compound, symmetry, functional, degree of spin polarisation of a current flowing in the best direction [%], maximal altermagnetic spin-splitting energy [eV], average altermagnetic spin splitting [eV], stabilization energy of the best altermagnetic state over the best non-altermagnetic state [meV per magnetic atom]
dimanganese trioxide, C2/c, r2SCAN+U, 0.00, 0.00, 0.000, -45.5